Calculated properties

At the MACE-MPA-0 (machine-learned potential) level, tetragonal NiGe (nickel germanide) (space group No. 139) shows a unit cell volume of 113.0 Å³, a number of atoms in the cell of 8 and a volume per atom of 14.13 Å³.
According to r2SCAN+rVV10, cubic LiSc (space group No. 221) has a unit cell volume of 42.34 Å³, a number of formula units Z of 1 and a volume per atom of 21.17 Å³.
At the DFT-PBEsol level, cubic Ag2CaGe (space group No. 225) shows a unit cell volume of 307.8 Å³, a number of atoms in the cell of 16 and a volume per atom of 19.24 Å³.
According to mBEEF, ZnTaNi2 (space group P4/mmm) has a unit cell volume (4 atoms) of 50.48 Å³.
At the DFT-PBEsol level, rhombohedral Pb4CdS2Se3 (space group No. 160) shows a unit cell volume (hexagonal axes) of 779.9 Å³, a number of atoms in the cell of 30 and a volume per atom of 26.00 Å³.
According to r2SCAN+rVV10, rhombohedral Sb2Se2S (space group No. 166) has a unit cell volume (hexagonal axes, Z = 3) of 392.6 Å³.
According to DFT-PBEsol, tetragonal TiTa2W3 (space group No. 123) has a unit cell volume of 97.23 Å³ and a number of formula units Z of 1.
According to DFT-r2SCAN, K5AmO6 (space group C2/m) has a unit cell volume of 426.7 Å³ and a number of formula units Z of 2.
At the r2SCAN+rVV10 level, monoclinic RuMnTe4 (space group No. 10) shows a unit cell volume (6 atoms) of 149.8 Å³.
At the rev-vdW-DF2 level, hexagonal KNbO2 (space group No. 187) shows a unit cell volume of 50.40 Å³ and a number of atoms in the cell of 4.
At the r2SCAN+rVV10 level, rhombohedral Zr3Al2C4 (space group No. 166) shows a unit cell volume (hexagonal axes) of 334.3 Å³ and a number of atoms in the cell of 27.
According to vdW-DF2, Sr2LuFeO6 (space group Fm-3m) has a unit cell volume (Z = 4) of 544.2 Å³.
According to MACE-MPA-0 (machine-learned potential), tetragonal Ag2LiSbTe4 (space group No. 121) has a unit cell volume of 543.5 Å³ and a number of atoms in the cell of 16.
At the r2SCAN+rVV10 level, rhombohedral CsPuSe2 (space group No. 166) shows a unit cell volume (hexagonal axes, 12 atoms) of 404.9 Å³.
According to MACE-MPA-0+D3(BJ) (machine-learned potential), rhombohedral BaAl2SnO6 (space group No. 148) has a unit cell volume (hexagonal axes, 30 atoms) of 436.2 Å³ and a volume per atom of 14.54 Å³.
According to r2SCAN+U, tetragonal CrGeVO6 (space group No. 102) has a unit cell volume (18 atoms) of 173.7 Å³.
At the DFT-r2SCAN level, SmMn2Sn2 (space group I4/mmm) shows a unit cell volume of 240.0 Å³ and a number of atoms in the cell of 10.
According to revPBE, hexagonal indium(III) nitride has a unit cell volume (Z = 2) of 65.57 Å³ and a volume per atom of 16.39 Å³.
At the DFT-r2SCAN level, hexagonal Ba3BPO3 (space group No. 194) shows a unit cell volume of 358.6 Å³ and a number of atoms in the cell of 16.
According to DFT-r2SCAN, tetragonal Tm3Ru2Cd (space group No. 123) has a unit cell volume of 124.0 Å³ and a number of formula units Z of 1.
According to AFQMC, beta-lead(II) fluoride has a unit cell volume of 204.8 Å³ and a number of formula units Z of 4.
At the DFT-r2SCAN level, orthorhombic ZrAlSi (space group No. 63) shows a unit cell volume (12 atoms) of 213.2 Å³.
According to DFT-PBE, monoclinic ZnIn4GeN6 (space group No. 8) has a unit cell volume of 349.0 Å³ and a number of atoms in the cell of 24.
At the DFT-r2SCAN level, cubic MnAl31 (space group No. 221) shows a unit cell volume of 509.4 Å³ and a number of atoms in the cell of 32.